Computed values

[r²SCAN+rVV10] monoclinic Ag2CoGe2Te5 (Cm): density = 6.82 g/cm³, energy above competing phases = 26 meV/atom, cohesive energy = 3.28 eV/atom, states at Fermi level = 0.27 per eV per atom
[r²SCAN+U] Ag2CdNiO4 (P2/c): density = 7.23 g/cm³, energy above competing phases = 61 meV/atom